Computed values

We ran PBEsol on the (100) surface of ZrVSe4 in P21 (11.1 Å film) and found that its mean distance to the nearest neighbour is 2.553 Å, its distance between the film's outermost nuclei is 9.417 Å and its shortest distance between two atoms is 2.481 Å.

When La₂WO₆ in P2₁/c, #14 is calculated with r2SCAN, the distance to the next valence band is 0.00 eV.

We ran r2SCAN on Ti2RhGe2 in P4/mbm and found that its reflectance (450 nm) is 48 %, its reflectance (550 nm) is 48 %, its reflectance (633 nm) is 50 % and its reflectance (650 nm) is 50 %.

When CsCeIn₂Br₆ in R3, #146 is calculated with r2SCAN+U, the energy above hull is 49 meV/atom and the density is 3.82 g/cm³.